First-principles data

| compound | space group | system | functional | remark | surface energy [J/m2] |
|---|---|---|---|---|---|
| GeTeSe | P2$_{1}$/m | (10$\bar{2}$) surface plane | r²SCAN+rVV10 | - | 0.29 |
| hydrogen bromide | Pnma | (011) surface plane | r²SCAN+D4 | - | 0.08 |
| Ba$_{2}$HfSe$_{4}$ | I4/mmm | (100) surface plane, 5.1 Å film | r2SCAN | - | 0.33 |
| ScNi$_{2}$Ge$_{2}$ | I4/mmm | (100) surface plane, 7.7 Å film | BEEF-vdW | doubtful: it includes the strain energy of another functional's geometry | 1.50 |
| Ho$_{2}$PoS$_{2}$ | Immm | (013) surface plane | r²SCAN+rVV10 | may be polar | 1.03 |
| β-YF3-type ytterbium fluoride | - | (010) surface plane, 16.9 Å film | PBEsol | - | 0.46 |
| TlFeSe$_{2}$ | C2/m | (100) surface plane, 10.3 Å film | N12 | not the ground state; doubtful: it includes the strain energy of another functional's geometry | 0.10 |
| Dy$_{6}$ZnTiO$_{12}$ | Cm | (021) surface plane | r2SCAN | - | 1.25 |
| CdBe$_{4}$Te$_{5}$ | I$\bar{4}$m2 | (118) surface plane | r²SCAN+rVV10 | - | 0.60 |
| Ti$_{3}$Se$_{4}$ | P6$_{3}$/m | (11$\bar{2}$0) surface plane | r2SCAN | - | 0.56 |
| Mn2Fe2AlB4 | Immm | (101) surface | PBEsol | - | 2.47 |
| ordered ZnTe$_{0.5}$Se$_{0.5}$ | R3m | (11$\bar{2}$0) surface plane | r2SCAN | - | 0.30 |
| Hf$_{2}$ZrO$_{6}$ | P2$_{1}$/c | (31$\bar{1}$) surface plane | r2SCAN | - | 1.22 |
| PbSc2O2 | I4/mmm | (001) surface | r2SCAN | - | 1.29 |
| V4As3 | C2/m | (20-1) surface, ending in half a plane of V over VAs | r2SCAN | - | 1.36 |
| Rh$_{3}$Pb$_{7}$ | Im$\bar{3}$m | (211) surface plane | r2SCAN | - | 0.50 |
| Ba2Zn2BrF7 | P21/m | (210) surface | r2SCAN | - | 0.44 |
| Ca$_{2}$LaRh | Cmcm | (010) surface plane, terminated by La over 2 Ca | r2SCAN | - | 0.48 |
| CsAlSi$_{16}$ | Fd$\bar{3}$m | (110) surface plane | r2SCAN | - | 1.09 |
| Mg3CdSe4 | P-43m | (210) surface | r²SCAN+rVV10 | - | 0.83 |
| Pt5InP | P4/mmm | (112) surface | r2SCAN | - | 1.43 |
| tantalum phosphide | I4$_{1}$md | (112) surface plane | r2SCAN | - | 2.39 |
| bcc SF6 | Im-3m | (111) surface | r²SCAN+rVV10 | - | 0.08 |
| Zn$_{2}$MnPd$_{2}$O$_{8}$ | C2/m | (310) surface plane, terminated by O over O | r2SCAN | - | 1.12 |
| AcAs | Fm$\bar{3}$m | (100) surface plane | r²SCAN+rVV10 | - | 0.73 |
| CuCr$_{2}$O$_{6}$ | P$\bar{1}$ | (010) surface plane, terminated by a half layer of Cu over O | r2SCAN | - | 0.37 |
| nine-layer rhombohedral barium ruthenate | - | (20$\bar{2}$5) surface plane | r2SCAN | - | 0.99 |
| SrPdPtAs2 | P21/c | (30-2) surface | r²SCAN+rVV10 | - | 0.92 |
| SrCaCuSi$_{3}$ | Fmmm | (010) surface plane, terminated by a half layer of SrCa over CuSi$_{3}$ | r2SCAN | - | 1.22 |
| HoGa2 | P6/mmm | (10-10) surface, ending in half a plane of Ho over Ga | r2SCAN | - | 1.53 |
| AgZnGaSe$_{3}$ | C222$_{1}$ | (011) surface plane | r2SCAN | - | 0.36 |
| CrPd$_{8}$ | I4/mmm | (100) surface plane, 16.4 Å film | r2SCAN | not the ground state | 1.83 |